DFT results

Q: What does r2SCAN+U give for Ni3O4 (Cmmm, No. 65)?
A: The lead of parallel spins with both orders on one structure is -107.5 meV per magnetic atom, the change of the lead of parallel spins for each 1% more volume is 3.66 meV per magnetic atom, the size of the moments with parallel spins over that in the opposed order is 1.05, the excess volume of parallel spins over the opposed order is 1.00 %, the share of the antiparallel order's lead that 1% more volume takes away is 3.4 % and the lead of the antiparallel order, with both orders on one structure is 108 meV per magnetic atom.